{"compound": "Rb2AuCuSe2", "space_group": "C2/m, no. 12", "system": "uniaxially strained by +2% along [100], zero transverse strain", "method": "DFT-PBEsol", "minimum optical phonon frequency ω_min at the Γ point (imaginary modes negative) [cm⁻¹]": 26.91, "ε∞ (isotropic average)": 5.054, "polarization-averaged long-wavelength refractive index": 2.248}
{"compound": "In5Ga2PSb6", "space_group": "R3m", "system": "+2% biaxial strain in the (0001) plane", "method": "vdW-DF2", "cell volume per atom [A^3/atom]": 37.5}
{"compound": "chalcopyrite BeSiAs2", "system": "Si-site Al (Al(Si)), under the most favorable growth conditions for the defect", "method": "r2SCAN with HSE06 band edges", "defect formation enthalpy with the Fermi energy at midgap [eV]": -0.03}
{"compound": "PrPd2O4", "space_group": "I41/a, no. 88", "method": "DFT-HSE06", "remark": "4f levels left out", "calculated spin-resolved band gap (one channel) [eV]": 3.01}
{"compound": "Cs5LiBi2", "space_group": "P63/mmc, no. 194", "method": "r2SCAN+rVV10", "closest Li–Bi contact distance [Å]": 2.68, "closest Cs–Li contact distance [Å]": 3.84, "closest Cs–Bi contact distance [Å]": 3.85}
{"compound": "NaSrAlH6", "space_group": "F-43m, no. 216", "system": "sheared by +4.5% between the [001] and [110] axes", "method": "DFT-PBEsol", "remark": "without LO-TO splitting", "maximum zone-center phonon frequency (no LO-TO splitting) [cm⁻¹]": 1509}
{"compound": "C5H10BrN3O", "space_group": "P-1", "method": "r2SCAN+rVV10", "number of electrons in occupied 2p states per N atom": 3.6, "occupied N 2p band center relative to the valence band maximum [eV]": -5.95, "number of electrons in occupied 4p states per Br atom": 5.7, "occupied Br 4p band center relative to the valence band maximum [eV]": -1.65}
{"compound": "Fr2CrSe2", "space_group": "Ibam, no. 72", "method": "r2SCAN+rVV10", "formation energy relative to the convex hull [meV/atom]": 9, "ρ [g cm⁻³]": 5.88, "heat of formation with spin-orbit effects included [eV atom⁻¹]": -1.055}
{"compound": "FeAuCl5", "space_group": "P-1", "method": "r2SCAN+U+rVV10", "total magnetic moment per atom [μ_B/atom]": 0.00}
{"compound": "LaScInN3", "space_group": "P2/m, no. 10", "method": "DFT-PBEsol", "remark": "without LO-TO splitting", "maximum zone-center phonon frequency (no LO-TO splitting) [cm⁻¹]": 586}
{"compound": "BaAu2Ga3", "space_group": "C2/m, no. 12", "method": "DFT-r2SCAN", "CIE 1976 lightness": 82, "colour parameter a*": 2, "CIELAB b* (+ yellow, − blue)": 3, "CIE 1976 a,b chroma": 3}
{"compound": "NiAs-type PtSn", "space_group": "P63/mmc, no. 194", "system": "calculated at 300 K", "method": "DFT-r2SCAN", "remark": "metallic, and in good metals electrons carry most of the heat; the lattice part leaves out scattering by electrons, so may be too high", "electronic thermal conductivity κe at 300 K estimated using the Wiedemann-Franz law [W/mK]": 96, "a-axis phonon thermal conductivity κph [W/mK]": 4.0, "lattice thermal conductivity along the b axis [W/mK]": 4.0, "κ_lat (c axis) [W/mK]": 4.5}
{"compound": "MgCu2-type lanthanum dialuminide", "method": "HSEsol", "rigidity modulus μ of the isotropic aggregate [GPa]": 50.7, "E_iso [GPa]": 124, "polycrystalline Poisson's ratio ν": 0.222, "C11 [GPa]": 157, "C12 [GPa]": 32.8, "C13 [GPa]": 32.8, "experimental value": "C11 = 144 GPa"}
{"compound": "CoNiRhIr", "space_group": "R3m", "method": "DFT-r2SCAN", "unsigned quadrupole coupling constant (QCC) of Ni [MHz]": 6.42, "highest Ni NQR frequency [MHz]": 3.21}
{"compound": "SrGeAs2", "space_group": "I-42d, no. 122", "system": "NSP calculation", "method": "DFT-HSE06", "calculated direct gap Eg^dir [eV]": 1.15, "ρ [g cm⁻³]": 4.79}
{"compound": "MgScCo4B4", "space_group": "P4/mmm, no. 123", "system": "neutral B-on-Co antisite (B(Co)), supercell of 40 atoms", "method": "DFT-HSE06", "DOS within ~0.4 eV of EF [states/eV per atom]": 0.312}